First-principles data

HSE gives Y2MgRhO6 (R3) a computed band gap of 1.62 eV. r²SCAN predicts that Rb2Rh(NO3)5·H2O (P-1) has a computed band gap of 3.00 eV. HSE gives Pd5Cu3 (C2/m) a computed band gap of 0.00 eV. HSE predicts that AgZnInS3 (Cm) has a computed band gap of 1.56 eV. HSE predicts that the (10-10) surface of Zr3Ir2RhAl3 (P-62m) (6.1 Å film) has a computed band gap of 0.00 eV. r²SCAN predicts that Rb2Ba2UO6 (C2/m) has a computed band gap of 2.52 eV. HSE predicts that In2Au4SbBi (F222) has a computed band gap of 0.00 eV. HSE predicts that uranium(IV) phosphite (P-3m1) has a computed band gap of 3.37 eV.